Calculated properties

Compound & Symmetry & Theory & Result \\
\hline
CsLiIrCl6 & P312 & MACE-MPA-0 (machine-learned potential) & cell volume 292.1 Å³; number of formula units Z 1; volume per atom 32.46 Å³ \\
VSnSe4 & P-1 & rVV10 & cell volume (Z = 1) 144.5 Å³; volume per atom 24.09 Å³ \\